First-principles data

Compound  Space group  Functional  Remark  Result
Ni₃AlO₆  R3  DFT (r2SCAN)  the magnetic order is undecided  largest atomic moment 1.18 μB; magnetisation 0.39 T; size of the spin polarisation at Fermi level 100 %; lead of parallel spins over the best other order 1 meV per magnetic atom
Fe₃InRh₂O₉  R3̄c  r²SCAN+U  -  largest atomic moment 3.76 μB; magnetisation 0.00 T; lead of parallel spins over the best other order -231 meV per magnetic atom
Sc6SbO12  R-3  DFT (r2SCAN)  the magnetic order is undecided  largest atomic moment 0.11 μB; magnetisation 0.05 T; size of the spin polarisation at Fermi level 93 %; lead of parallel spins over the best other order 3 meV per magnetic atom
NaLi3Mo2Tc2O12  Pn-3  DFT (r2SCAN)  -  largest atomic moment 1.39 μB; magnetisation 0.00 T; lead of parallel spins over the best other order -173 meV per magnetic atom
Sc₃TaCo₄  P4/mmm  DFT (r2SCAN)  the magnetic order is undecided  largest atomic moment 1.28 μB; magnetisation 0.22 T; size of the spin polarisation at Fermi level 65 %; lead of parallel spins over the best other order 0.0 meV per magnetic atom
Zn4CoFe4Rh3O16  C2/m  hybrid DFT (HSE06)  -  largest atomic moment 4.05 μB; magnetisation 0.00 T; lead of parallel spins over the best other order -5 meV per magnetic atom
Ac₃VN₅  I4/mcm  DFT (r2SCAN)  -  largest atomic moment 0.54 μB; magnetisation 0.08 T; size of the spin polarisation at Fermi level 90 %; lead of parallel spins over the best other order 18 meV per magnetic atom
YMgCo₂Ni₂  Imm2  DFT (r2SCAN)  -  largest atomic moment 1.63 μB; magnetisation 0.46 T; size of the spin polarisation at Fermi level 14 %; lead of parallel spins over the best other order 33 meV per magnetic atom